First-principles data

| formula | symmetry | system | functional | remark | result |
|---|---|---|---|---|---|
| Br₃Ca₂O₂ | C2/m, no. 12 | - | r2SCAN+rVV10 | - | formation energy -1.92 eV/atom |
| As₆BaCa₈ | R3̄, no. 148 | - | DFT (PBEsol) | - | hole conductivity effective mass (directional harmonic mean) 0.468 m0; Hill shear modulus 19.24 GPa; E_VRH 49.42 GPa; elastic stiffness c11 71.85 GPa; elastic stiffness c12 34.13 GPa |
| Al₄Co₁₀NiPt | Imm2, no. 44 | -4.5% uniaxial deformation along [100] | DFT (PBEsol) | - | density of states N(E) averaged over approximately EF ± 0.4 eV 1.174 states/eV per atom; spin polarization P close to the Fermi level -59.62 %; maximum spin magnetic moment on a single atom 1.378 Bohr magnetons; uniaxial stress σ (positive in tension) -11.98 GPa |
| C21H28Cl6O3 | P1 | - | r2SCAN+rVV10 | - | computed band gap 2.90 eV |
| GaNi₂S₃(010) surface | Cc, no. 9 | slab thickness = 16.2 Å | HISS | doubtful: it includes the strain energy of another functional's geometry | surface energy 0.42 J m⁻² |
| CuCoAs2O7 | P1 | - | HSE06 hybrid DFT | - | ion-clamped dielectric constant 3.54; refractive index (RI) 1.88; birefringence δ 0.061; reflectance R (hν < Eg) 0.093; electronic contribution to the polarizability 14.4 Å³ per formula unit |
| CuSScSe₂Sn | Cmcm, no. 63 | - | r2SCAN meta-GGA | - | DOS effective mass md* of the conduction band 2.1 m0; CB effective density of states at 300 K 7.7e+19 cm^-3; ΔE to next CB 0.10 eV; mh* 0.66 m0; density of states effective mass of holes 0.62 m0; Nv at 300 K 1.2e+19 cm^-3 |
| AlN₃Sr₃ | P6₃/m, no. 176 | evaluated at temperature T = 600 K | r2SCAN meta-GGA | - | cutoff frequency for 50% of the phonon heat transport in 100 nm grains 66 cm⁻¹; cutoff frequency for 90% of the phonon heat transport in 100 nm grains 161 cm⁻¹ |
| Li₂N₂W | P6₃/mmc, no. 194 | - | r2SCAN meta-GGA | - | magnetic moment per atom 0.00 μB/atom |
| C₆H₁₂N₂O₄Pd | P1̄, no. 2 | - | HSE06 hybrid DFT | - | computed minimum direct energy gap 4.86 eV; computed band gap with SOC 4.81 eV |
| bilayer of Mg₃Si₄O₁₀(OH)₂ | - | - | r2SCAN+rVV10 | - | work of adhesion (Wad) 0.248 J m⁻²; interlayer shear force constant per unit area 21.9 GPa/nm; interlayer gap d_gap (nucleus to nucleus) 2.668 angstrom |
| BrHfISe₂ | P1̄, no. 2 | - | r2SCAN+rVV10 | - | energy above the ground-state hull 17 meV atom⁻¹; crystal binding energy relative to isolated atoms 4.11 eV/atom; ρ 6.10 g/cm^3; formation energy with SOC -1.091 eV/atom |